{"formula": "NaCaPr6Ni16In16", "sg": "C2/m", "case": "(001) surface", "xc": "RPBE", "remark": "relaxed again to a volume 9% larger than its try's", "adsorption energy of C by RPBE [eV]": 2.43, "adsorption energy of O by RPBE [eV]": -0.55, "adsorption energy of C less that of O by RPBE [eV]": 2.98}
{"formula": "Mg2P3Sr2", "sg": "C2/m", "xc": "HSE06 + spin-orbit coupling", "undoped conductivity over relaxation time (600 K) [×10¹⁸ per Ω m s]": 0.00016, "undoped conductivity over relaxation time (900 K) [×10¹⁸ per Ω m s]": 0.0092}
{"formula": "Pt2SnO6", "sg": "C2/m", "xc": "r2SCAN + spin-orbit coupling", "valence spin splitting [meV]": 0.00, "valence spin splitting coefficient α [eV Å]": 0.00, "conduction spin splitting [meV]": 0.00, "conduction spin splitting coefficient α [eV Å]": 0.00}
{"formula": "InLaNi", "sg": "C2/m", "xc": "DFT (r2SCAN)", "states at the Fermi level [per eV per atom]": 0.53}